According to r²SCAN, Zr3Ru4Al12 [P63/mmc] has a volume of the conventional unit cell of 598.5 Å³, a number of atoms in the cell of 38 and a volume per atom of 15.75 Å³.
According to r²SCAN, Nb2VC2 [C2/c] has a unit cell volume (Z = 4) of 246.0 Å³ and a volume per atom of 12.30 Å³.
According to r2SCAN+rVV10, Bi2Y2Te3S3 [Pm] has a unit cell volume of 301.6 Å³ and a number of formula units Z of 1.
According to GGA-PBEsol, CuAg6Sn2 [P-62m] has a volume of the conventional unit cell (9 atoms) of 160.2 Å³.
At the GGA-PBE level, alpha′-FeCo shows a unit cell volume (Z = 1) of 23.12 Å³ and a volume per atom of 11.56 Å³.
At the PET-OMAD-S (machine-learned potential) level, Hg4SSe2Te [Pmm2] shows a cell volume of 234.5 Å³ and a number of formula units Z of 1.
According to r²SCAN, AgCuZnSiTeS3 [P1] has a cell volume V of 170.2 Å³ and a number of atoms in the cell of 8.
At the SevenNet-l3i5 (machine-learned potential) level, Nb6Al7 [R-3m] shows a unit cell volume (hexagonal axes, 39 atoms) of 647.6 Å³.
At the TM level, Cs2TaOBr3Cl2 [Fmm2] shows a unit cell volume of 1123 Å³ and a number of formula units Z of 4.
According to GGA-PBEsol, Cd2Co3O5 [I-4m2] has a unit-cell volume (Z = 2) of 255.3 Å³ and a volume per atom of 12.76 Å³.
According to r²SCAN, L10 CdPt has a unit cell volume (2 atoms) of 34.03 Å³.
According to LDA, VAu [P4/nmm] (remark: doubtful) has a conventional cell volume of 59.28 Å³, a number of atoms in the cell of 4 and a volume per atom of 14.82 Å³.
At the GGA-PBEsol level, ScGaAlN3 [Imm2] shows a volume of the conventional unit cell (Z = 2) of 116.6 Å³ and a volume per atom of 9.721 Å³.
At the MACE-MPA-0 (machine-learned potential) level, BaMgPt6O8 [Pm-3] shows a conventional cell volume (Z = 1) of 202.9 Å³ and a volume per atom of 12.68 Å³.
At the GGA-PBEsol level, ZnMg2N2 [P-3m1] shows a cell volume V (5 atoms) of 56.23 Å³.
According to GGA-PBEsol, Ti2Pt2GeSi [R3m] has a unit-cell volume (hexagonal axes) of 304.7 Å³ and a number of formula units Z of 3.
According to LDA, TaRhSn [F-43m] has a unit cell volume (12 atoms) of 224.7 Å³ and a volume per atom of 18.73 Å³.
According to PBEsol+D3(BJ)-ATM, CBrN [Pmmn] has a conventional cell volume of 125.7 Å³ and a number of atoms in the cell of 6.
According to r²SCAN, CsNb16C8P4Se8 [P-6m2] has a unit cell volume (Z = 1) of 686.4 Å³.
According to GGA-PBE, AlGaBi2 [P3m1] has a unit-cell volume of 133.6 Å³ and a number of atoms in the cell of 4.
At the MACE-MPA-0 (machine-learned potential) level, YIn3 [I4/mmm] shows a unit cell volume (8 atoms) of 204.0 Å³ and a volume per atom of 25.50 Å³.
At the GGA-PBEsol level, Au2S [Pn-3m] (remark: doubtful) shows a unit cell volume (Z = 2) of 143.5 Å³ and a volume per atom of 23.92 Å³.
According to GGA-PBEsol, YMgRh4 [P63mc] has a volume of the unit cell of 196.8 Å³ and a number of atoms in the cell of 12.
According to r²SCAN, chalcopyrite ZnSiP2 [I-42d] has a conventional cell volume of 302.4 Å³, a number of formula units Z of 4 and a volume per atom of 18.90 Å³.
At the HSE06 level, wurtzite-stannite Cu2ZnGeS4 [Pmn21] shows a unit cell volume of 302.9 Å³ and a number of formula units Z of 2.
At the r²SCAN level, CdFe2O4 [I41/amd] shows a cell volume V of 331.2 Å³, a number of formula units Z of 4 and a volume per atom of 11.83 Å³.
At the GGA-PBEsol level, L12 Fe3Ga [Pm-3m] shows a unit cell volume (Z = 1) of 46.68 Å³.
According to GGA-PBE, Cd2Hg2SeTe3 [Pmm2] has a unit cell volume (8 atoms) of 279.6 Å³.
At the EAM (force field) level, TaWMo6 [Pm] shows a volume of the unit cell (Z = 1) of 127.3 Å³.
At the HSE06 level, CoAg2AuIn2 [P-4m2] shows a volume of the unit cell (6 atoms) of 112.2 Å³.
At the r²SCAN level, PoTe [Fm-3m] shows a volume of the conventional unit cell of 278.1 Å³ and a number of formula units Z of 4.
According to r2SCAN+U, LiFe(SeO4)Cl [P21/m] has a cell volume V (Z = 2) of 228.8 Å³.